Calculated properties

r2SCAN+U gives CuSO$_4$·3H$_2$O (space group Cc) an on-site magnetic moment m_Cu of 0.77 μB.

HSE12+SOC gives Ga$_5$AlN$_4$As$_2$ (space group P3m1) a theoretical VBM–CBM gap of 0.00 eV.

DFT (r2SCAN) gives barium yttrium fluoride (BaY$_2$F$_8$) (space group P4/mmm) a mean atoms-in-molecules (AIM) basin volume for Ba of 24.9 Å3, a mean atoms-in-molecules (AIM) basin volume for Y of 12.0 Å3 and a mean atoms-in-molecules (AIM) basin volume for F of 15.1 Å3.

hybrid DFT (HSE06) gives ZnSnP$_2$(101) on an AgInS$_2$(101) substrate, coincidence cell 2 (remark: this method missed its lab check) a band offset VBM(film) − VBM(substrate) of 0.57 eV and a band offset CBM(film) − CBM(substrate) of 0.84 eV.

r2SCAN+rVV10 gives yttrium tin antimonide (Y$_8$SnSb$_5$) (space group I-4) a N(E$_F$) with SOC of 0.55 per eV per atom.

r2SCAN+rVV10 with HSE06 band edges gives a magnesium monovacancy in magnesium mercury selenide (Mg$_2$HgSe$_3$) (space group Cc) (site at 0.0 0.25 0.5, multiplicity 4, Wyckoff letter a) a zero-phonon energy for electron capture at a centre of charge -1 of 0.94 eV, a Franck-Condon shift d$_{FC}$ for capture of an electron by a center of charge -1 of 0.55 eV, an average phonon energy ⟨ħω⟩ for electron trapping at a defect of charge -1 of 22 meV, a lower limit on the Huang–Rhys factor for electron capture by a center of charge -1 of 25.1 and a classical CC-diagram barrier to nonradiative electron trapping by a defect of charge -1 of 0.07 eV.

DFT (r2SCAN) predicts that NaSrFeH6 (space group F-43m) has a distance to the convex hull of 29 meV/atom, a cohesive energy of 2.75 eV/atom and a crystal density of 2.93 g/cm^3.

DFT (r2SCAN) gives potassium manganese chromium sulfide (K$_3$MnCr$_2$S$_6$) (space group C2/m) an on-site magnetic moment m_Mn of 3.80 μB and an on-site magnetic moment m_Cr of 2.82 μB.

TASK gives lanthanum tantalum niobium oxide (La$_2$TaNbO$_8$) (space group C2) (under biaxial strain of +1.6% in the (100) plane, other dimensions fixed) a theoretical VBM–CBM gap of 4.88 eV.

r2SCAN+rVV10 gives cesium silver thorium telluride (CsAgThTe$_3$) (space group Cmcm) a normalized first moment of the occupied Th 5f projected density of states about the VBM of -0.98 eV, a 5s orbital population per Te atom (occupied states) of 1.7, a normalized first moment of the occupied Te 5s projected density of states about the VBM of -10.36 eV, a 5p orbital population per Te atom (occupied states) of 4.6 and a normalized first moment of the occupied Te 5p projected density of states about the VBM of -1.76 eV.

r2SCAN+rVV10 gives InGeF$_3$ (space group P2$_1$) a distance to the convex hull of 220 meV/atom, a cohesive energy of 3.93 eV/atom and a crystal density of 4.53 g/cm^3.

hybrid DFT (HSE06) predicts that a copper dopant on a tin site in amorphous O-Sn (33.3 at.% Sn, balance O) (remark: this method failed its lab check; a learned potential made the glass) has a σ of ε(0/-1) − E$_{VBM}$ over sites of 0.27 eV, a σ of ε(-1/-2) − E$_{VBM}$ over sites of 0.26 eV and a σ of ε(0/-2) − E$_{VBM}$ over sites of 0.15 eV.

hybrid DFT (HSE06) gives rubidium gallium arsenide (Rb$_2$GaAs$_2$) (space group P2$_1$/c) a theoretical VBM–CBM gap of 1.63 eV.

DFT (r2SCAN) predicts that a random solid solution of Sn$_{0.881}$Si$_{0.119}$O$_2$ (space group P4$_2$/mnm) has an E$_{mix}$ of 46.9 meV/atom, a ΔH$_{mix}$/[x(1 − x)] of 1.342 eV per shared site, a crystal density of 6.71 g/cm^3 and a deviation from Vegard's law, (V − V$_{Vegard}$)/V$_{Vegard}$ of 0.3 %.

DFT (r2SCAN) predicts that BaAu4Al8Si (space group P4mm) has a mean atoms-in-molecules (AIM) basin volume for Ba of 24.2 Å3, a mean atoms-in-molecules (AIM) basin volume for Au of 37.2 Å3, a mean atoms-in-molecules (AIM) basin volume for Al of 8.5 Å3 and a mean atoms-in-molecules (AIM) basin volume for Si of 29.3 Å3.

r2SCAN+rVV10 predicts that Ni$_2$Sb$_2$Se$_5$ (space group Cm) has a ΔH$_f$ of -0.28 eV/atom.